First-principles data

Sc2HfAl9 in No. 123 was studied in r²SCAN, where its compression modulus equals 100 GPa.
Ba5Sc2Hf2O11F2 in No. 139 was studied in r²SCAN, where its compression modulus equals 123 GPa.
NbGaSi in No. 141 was studied in r2SCAN+D4, where its compression modulus equals 163 GPa.
Ti3VMn2C in No. 216 was studied in r²SCAN, where its compression modulus equals 118 GPa.
Within GGA-PBEsol, W2RuPt in No. 47 is found to have a compression modulus of 325 GPa.
Within r²SCAN, Y4Ga2Sn5 in P2/m is found to have a compression modulus of 68 GPa.
CdZnS2 in No. 115 was studied in r2SCAN+rVV10, where its compression modulus equals 71 GPa.
Within r2SCAN+U, CaNi2O4 in P2/c is found to have a compression modulus of 138 GPa.
Within GGA-PBEsol, ScAu3O6 in P-1 is found to have a compression modulus of 114 GPa.
Within r²SCAN, Ti2AuB2 in No. 65 is found to have a compression modulus of 203 GPa.
Within r2SCAN+rVV10, Y5AsTe4 in No. 139 is found to have a compression modulus of 67 GPa.
ScRh6Ge4 in No. 187 was studied in r²SCAN, where its compression modulus equals 201 GPa.
Within r2SCAN+rVV10, La5AsSe4 in No. 139 is found to have a compression modulus of 75 GPa.
Pd4Au4In in No. 139 was studied in r²SCAN, where its compression modulus equals 160 GPa.
Within r²SCAN, Pd2OF2 in I41/amd is found to have a compression modulus of 53 GPa.
C8H4O6U in No. 15 was studied in r2SCAN+rVV10, where its compression modulus equals 29 GPa.
Within r2SCAN+rVV10, C2HAgN4O2 in P21/c is found to have a compression modulus of 28 GPa.
fergusonite LuNbO4 in C2/c was studied in r²SCAN, where its compression modulus equals 162 GPa.
Within MACE-MPA-0 (machine-learned potential), Al3Mo13 in Amm2 is found to have a compression modulus of 257 GPa.
Within r²SCAN, Sr3Ni4Ir2 in No. 12 is found to have a compression modulus of 76 GPa.
Within r²SCAN, Ta4RhIr3 in No. 47 is found to have a compression modulus of 285 GPa.
Na2SnGeCl6 in No. 146 was studied in PET-MAD-S 1.6 (machine-learned potential), where its compression modulus equals 7 GPa.
Zr(SO4)2 in No. 62 was studied in r²SCAN, where its compression modulus equals 83 GPa.
La2MnCuAs2O2 in No. 115 was studied in r²SCAN, where its compression modulus equals 79 GPa.
Within r²SCAN, Y3GaO6 in No. 36 is found to have a compression modulus of 150 GPa.
ScAu3Al2 in No. 123 was studied in PET-MAD-S 1.6 (machine-learned potential), where its compression modulus equals 111 GPa.
Ni19Ge12 in No. 5 was studied in r²SCAN, where its compression modulus equals 172 GPa.
Within GGA-PBEsol, V2SnC MAX phase in No. 194 is found to have a compression modulus of 147 GPa.
MgRu2O6 in No. 136 was studied in r²SCAN, where its compression modulus equals 203 GPa.
LaAu4In in No. 216 was studied in GGA-PBEsol, where its compression modulus equals 117 GPa.
Y2MgRh in No. 123 was studied in r²SCAN, where its compression modulus equals 59 GPa.
Within r2SCAN+rVV10, Hg3TeSe2 in Cc is found to have a compression modulus of 49 GPa.